compound & symmetry & theory & result & measured \\
\hline
ordered Hf$_{0.5}$Ti$_{0.5}$Nb$_3$ & Cmmm & r²SCAN & shear modulus G 30.2 GPa; E-modulus 85.0 GPa; Poisson ratio (ν) 0.41; mass per unit volume 8.89 g/cm³; bulk modulus B 152 GPa; A^U 0.45 & - \\
Sr$_3$Cu$_2$Fe$_2$O$_5$S$_2$ & I4/mmm & r²SCAN & shear modulus G 53.4 GPa; E-modulus 137 GPa; Poisson ratio (ν) 0.28; mass per unit volume 5.32 g/cm³; bulk modulus B 102 GPa; A^U 0.41 & - \\
ordered Mg$_{0.75}$Hg$_{0.25}$Se & Pmn2$_1$ & r2SCAN+rVV10 & shear modulus G 15.4 GPa; E-modulus 42.1 GPa; Poisson ratio (ν) 0.36; mass per unit volume 4.57 g/cm³; bulk modulus B 50.9 GPa; A^U 0.18 & - \\
ScFeIr & Imma & r²SCAN & shear modulus G 77.8 GPa; E-modulus 203 GPa; Poisson ratio (ν) 0.30; mass per unit volume 10.4 g/cm³; bulk modulus B 171 GPa; A^U 0.50 & - \\
CaTaPd$_6$ & P4/mmm & r²SCAN & shear modulus G 71.1 GPa; E-modulus 184 GPa; Poisson ratio (ν) 0.29; mass per unit volume 11.1 g/cm³; bulk modulus B 149 GPa; A^U 0.23 & - \\
Ir$_3$B$_2$ & Imma & r²SCAN & shear modulus G 109 GPa; E-modulus 293 GPa; Poisson ratio (ν) 0.34; mass per unit volume 17 g/cm³; bulk modulus B 315 GPa; A^U 2.8 & - \\
PdAuZn$_2$ & P4/mmm & r²SCAN & shear modulus G 22.7 GPa; E-modulus 64.8 GPa; Poisson ratio (ν) 0.43; mass per unit volume 12.2 g/cm³; bulk modulus B 147 GPa; A^U 39 & - \\
Ca$_3$Pd$_4$P$_4$ & Immm & r²SCAN & shear modulus G 42.9 GPa; E-modulus 113 GPa; Poisson ratio (ν) 0.32; mass per unit volume 5.53 g/cm³; bulk modulus B 98.6 GPa; A^U 0.21 & - \\
In4Se5S & C2/m & r2SCAN+rVV10 & shear modulus G 26 GPa; E-modulus 65 GPa & - \\
orthorhombic perovskite SmRhO$_3$ & - & r²SCAN & shear modulus G 74.5 GPa; E-modulus 199 GPa; Poisson ratio (ν) 0.34; mass per unit volume 8.44 g/cm³; bulk modulus B 202 GPa; A^U 0.91 & - \\
CoNi$_5$Si$_3$ & Pnma & r²SCAN & shear modulus G 91.5 GPa; E-modulus 241 GPa & - \\
La5Zn & P4/mmm & r²SCAN & shear modulus G 17.3 GPa; E-modulus 43.2 GPa; Poisson ratio (ν) 0.25; mass per unit volume 6.10 g/cm³; bulk modulus B 29.0 GPa; A^U 1.9 & - \\
Sr2BeO3 & Cmce & r²SCAN & shear modulus G 56 GPa; E-modulus 144 GPa & - \\
BiSc$_6$Te$_5$ & C2/m & r2SCAN+rVV10 & shear modulus G 34.4 GPa; E-modulus 88.5 GPa; Poisson ratio (ν) 0.29; mass per unit volume 6.08 g/cm³; bulk modulus B 68.9 GPa; A^U 2.5 & - \\
tialite (Al$_2$TiO$_5$) & - & r²SCAN & shear modulus G 105 GPa; E-modulus 268 GPa; Poisson ratio (ν) 0.28; mass per unit volume 3.72 g/cm³; bulk modulus B 200 GPa; A^U 0.32 & Young's modulus = 18 GPa (300 to 1260 K, mean over range, likely microcracked ceramic), Poisson's ratio = 0.3 (300 to 1260 K, mean over range, likely microcracked ceramic), density = 3.67 g/cm³ (orthorhombic, 298 K) \\
AgMg$_2$AlS$_4$ & Pmn2$_1$ & r²SCAN & shear modulus G 21 GPa; E-modulus 56 GPa & - \\